SrY2F8 (C2/m); r²SCAN; effective mass of electrons at an angle of 8° to the normal of the ab plane 1.0 mₑ; electron effective mass in a direction tilted 8 degrees from the a axis 1.1 mₑ; effective electron mass in the b direction 1.4 mₑ